Computed values

formula  space group  lab value  theory  result
BiMn2I8  C2/m  -  r2SCAN+U+rVV10  energy above hull 115 meV/atom; density 4.60 g/cm³; formation energy with spin-orbit coupling -0.497 eV/atom
ordered Rb1.5K0.5Po  P-4m2  -  r2SCAN+rVV10  energy above hull 24 meV/atom; cohesive energy 2.44 eV/atom; density 3.77 g/cm³; formation energy with spin-orbit coupling -0.991 eV/atom
K2Cu2TeO6  C2/m  -  r2SCAN  energy above hull 16 meV/atom; cohesive energy 3.87 eV/atom; density 4.53 g/cm³; formation energy with spin-orbit coupling -1.250 eV/atom
LiLa2VO6  P-1  -  r2SCAN  energy above hull 0.0 meV/atom; cohesive energy 6.36 eV/atom; density 5.13 g/cm³
Pb4TeBr6  Cm  -  r2SCAN+rVV10  energy above hull 27 meV/atom; cohesive energy 3.09 eV/atom; density 6.95 g/cm³; formation energy with spin-orbit coupling -0.833 eV/atom
Pb2CoNpO8  Cmmm  -  r2SCAN  energy above hull 117 meV/atom; cohesive energy 4.78 eV/atom; density 8.66 g/cm³; formation energy with spin-orbit coupling -1.640 eV/atom
AcNb6Cl18  R-3  -  r2SCAN+rVV10  energy above hull 29 meV/atom; cohesive energy 4.54 eV/atom; density 3.61 g/cm³; formation energy with spin-orbit coupling -1.814 eV/atom
RbTl2Cu2F7  I4/mmm  -  r2SCAN+U  energy above hull 19 meV/atom; density 6.68 g/cm³; formation energy with spin-orbit coupling -2.080 eV/atom
C24H20BNa  I-42m  -  r2SCAN+rVV10  energy above hull 142 meV/atom; cohesive energy 5.22 eV/atom; density 1.24 g/cm³
ZnNiFeF6  P42nm  -  r2SCAN+U  energy above hull 4 meV/atom; density 4.66 g/cm³
C16H14S2  P-1  -  r2SCAN+rVV10  energy above hull 484 meV/atom; cohesive energy 4.73 eV/atom; density 1.56 g/cm³
NaGaCr4S8  F-43m  -  r2SCAN  energy above hull 25 meV/atom; cohesive energy 4.01 eV/atom; density 3.50 g/cm³
Ag2CuF6  P21/c  -  r2SCAN+U  energy above hull 57 meV/atom; density 4.94 g/cm³
C13H14O3S  P-1  -  r2SCAN+rVV10  energy above hull 157 meV/atom; cohesive energy 4.90 eV/atom; density 1.44 g/cm³
Rb2HgNpBr6  R3  -  r2SCAN+U  energy above hull 120 meV/atom; density 3.98 g/cm³
ordered Cs0.5Rb0.5GdS2  P-6m2  -  r2SCAN+rVV10  energy above hull 0.0 meV/atom; cohesive energy 4.95 eV/atom; density 4.84 g/cm³
AgCd2InS4  I-42m  -  r2SCAN+rVV10  energy above hull 5 meV/atom; cohesive energy 3.27 eV/atom; density 4.85 g/cm³
Fr2MnTiS4  Fddd  -  r2SCAN+rVV10  energy above hull 1 meV/atom; density 4.40 g/cm³; formation energy with spin-orbit coupling -1.486 eV/atom
NaZn2(SO3)2(OH)·H2O  P-1  -  r2SCAN+rVV10  energy above hull 88 meV/atom; cohesive energy 3.98 eV/atom; density 3.34 g/cm³
Tl2ThI4Br2  C2/m  -  r2SCAN+rVV10  energy above hull 41 meV/atom; cohesive energy 3.43 eV/atom; density 5.93 g/cm³; formation energy with spin-orbit coupling -1.185 eV/atom
Tl2Y2PaSe6  C2/m  -  r2SCAN+rVV10  energy above hull 24 meV/atom; cohesive energy 4.91 eV/atom; density 6.25 g/cm³; formation energy with spin-orbit coupling -1.562 eV/atom
Sb3Br2F16  C2/c  Sb3Br2F16 (phase not stated): density = 3.68 g/cm³ (X-ray density, single crystal X-ray diffraction)  r2SCAN+rVV10  energy above hull 2 meV/atom; cohesive energy 3.39 eV/atom; density 4.10 g/cm³; formation energy with spin-orbit coupling -2.172 eV/atom
TlRhF5  C2/c  -  r2SCAN  energy above hull 95 meV/atom; cohesive energy 3.52 eV/atom; density 5.56 g/cm³; formation energy with spin-orbit coupling -1.793 eV/atom
TlAuSe6  P-1  -  r2SCAN+rVV10  energy above hull 82 meV/atom; cohesive energy 2.84 eV/atom; density 6.40 g/cm³; formation energy with spin-orbit coupling -0.022 eV/atom